{"formula": "cubic lanthanum arsenide (La4As3)", "sg": "I-43d, cubic", "xc": "r2SCAN+rVV10", "interband contribution to ε2 at 3 eV": 9.5, "interband contribution to ε2 at 5 eV": 9.5}
{"formula": "rhombohedral CuGePSe", "sg": "R3m, rhombohedral", "xc": "DFT (r2SCAN)", "interband contribution to ε2 at 0.5 eV": 7.4, "interband contribution to ε2 at 0.75 eV": 6.5, "interband contribution to ε2 at 1 eV": 7.8, "interband contribution to ε2 at 1.25 eV": 8.8, "interband contribution to ε2 at 1.5 eV": 7.6, "interband contribution to ε2 at 2 eV": 4.7}